| compound | space group | functional | remark | result |
|---|---|---|---|---|
| Hg2SO4 | P2/c, No. 13 | rev-vdW-DF2 | - | unit cell volume (Z = 2) 238.7 Å³; volume per atom 17.05 Å³ |
| Cr3O5(OH) | Cm, No. 8 | r2SCAN+U | - | unit-cell volume (20 atoms) 184.8 Å³ |
| CsAlO2 | Fd-3m, No. 227 | PBE | - | cell volume 552.8 Å³; number of formula units Z 8 |
| Al2ScInN4 | P2/m, No. 10 | AM05 | - | unit cell volume 80.52 Å³; number of formula units Z 1 |
| Ag2CdZrS4 | I-42m, No. 121 | PET-MAD-S 1.6 (machine-learned potential) | - | volume of the unit cell 393.3 Å³; number of formula units Z 2; volume per atom 24.58 Å³ |
| Y4Au3Li | P4/mmm, No. 123 | PET-MAD-S 1.6 (machine-learned potential) | - | volume of the unit cell (8 atoms) 188.5 Å³ |
| GaAlNAs | P-6m2, No. 187 | SevenNet-0 (machine-learned potential) | doubtful: it relaxed to a cell whose proportions differ from the given one's by over 8% | unit cell volume (4 atoms) 70.12 Å³ |
| V2Pd5 | C2/c, No. 15 | PBEsol | - | cell volume 394.2 Å³; number of atoms in the cell 28; volume per atom 14.08 Å³ |
| MoCo3 | I4/mmm, No. 139 | EAM (force field) | - | volume of the conventional unit cell (Z = 2) 98.48 Å³ |
| ZnSc4P4S | R3m, No. 160 | PBEsol | - | volume of the unit cell (hexagonal axes, 30 atoms) 723.7 Å³ |
| Cs2AcLaS3O | Pm, No. 6 | r2SCAN | - | volume of the conventional unit cell (8 atoms) 255.0 Å³; volume per atom 31.87 Å³ |
| Ni2Mn3O8 | C2/m, No. 12 | r2SCAN | - | cell volume V 254.3 Å³; number of atoms in the cell 26 |